1. NiAuSn4 in P4/mmm: MACE-MPA-0 (machine-learned potential) conventional cell volume 142.3 Å³, number of atoms in the cell 6
2. NaAsSe2 in R3m: r²SCAN conventional cell volume (hexagonal axes, Z = 3) 279.3 Å³
3. Cs3VBr7 in P4/mbm: r²SCAN+U+rVV10 conventional cell volume (22 atoms) 798.8 Å³
4. rubidium magnesium iodide Rb2Mg3I8 in C2/m: r²SCAN+rVV10 conventional cell volume (26 atoms) 1069 Å³, volume per atom 41.10 Å³
5. Au2CoGeS4 in Pmn21: r²SCAN (remark: not the ground state) conventional cell volume 339.3 Å³, number of formula units Z 2
6. zinc telluride ZnTe: PBE conventional cell volume (Z = 4) 236.2 Å³
7. niobium vanadium oxide Nb2VO7 in Pnna: r²SCAN+U+rVV10 conventional cell volume 451.6 Å³, number of formula units Z 4
8. MgHg2S3 in Cc: LDA conventional cell volume 572.6 Å³, number of atoms in the cell 24, volume per atom 23.86 Å³
9. Gd-Pt-Pb compound GdPt7Pb2 in I4/mmm: r²SCAN conventional cell volume 372.2 Å³, number of formula units Z 2, volume per atom 18.61 Å³
10. Cd2SSe in P3m1: PET-OMAD-S (machine-learned potential) conventional cell volume 105.6 Å³, number of atoms in the cell 4
11. Sc6GeTe4S in C2/m: PET-MAD-S 1.6 (machine-learned potential) conventional cell volume (Z = 2) 564.0 Å³, volume per atom 23.50 Å³
12. InGa2PBi2 in P3m1: PBEsol conventional cell volume (6 atoms) 176.8 Å³, volume per atom 29.47 Å³
13. titanium tin oxide TiSn2O6 in P-31m: r²SCAN-L conventional cell volume 102.6 Å³, number of atoms in the cell 9
14. delafossite AgInO2 in R-3m: r²SCAN conventional cell volume (hexagonal axes) 177.7 Å³, number of formula units Z 3
15. indium aluminum phosphide InAlP2 in Pmn21: r²SCAN conventional cell volume 183.3 Å³, number of formula units Z 2, volume per atom 22.91 Å³
16. Ir3Si2 in C2/m: MACE-MPA-0 (machine-learned potential) conventional cell volume (Z = 2) 144.3 Å³
17. Th-Ga compound ThGa2 in I41/amd: r²SCAN+rVV10 conventional cell volume (12 atoms) 263.2 Å³
18. hafnium vanadium tin germanide HfV6Sn2Ge4 in P6/mmm: r²SCAN conventional cell volume (13 atoms) 209.0 Å³
19. Ag-Cd-Al compound Ag8CdAl2 in C2/m: r²SCAN conventional cell volume (Z = 2) 375.5 Å³
20. CrNiMo2B2 in Pnc2: r²SCAN conventional cell volume (Z = 4) 254.1 Å³, volume per atom 10.59 Å³
21. Sb in I4/mmm: PBEsol conventional cell volume 52.64 Å³, number of atoms in the cell 2
22. strontium hafnium lead oxide Sr2HfPbO6 in P4/mmm: MACE-MPA-0+D3(BJ) (machine-learned potential) conventional cell volume (Z = 1) 146.3 Å³
23. NaLuSO in Fdd2: PBEsol (remark: doubtful: the cell's symmetry or starting geometry may have kept it from a lower structure) conventional cell volume (32 atoms) 536.7 Å³
24. Ca7Hg5O6Br12 in Pm: r²SCAN conventional cell volume 762.6 Å³, number of formula units Z 1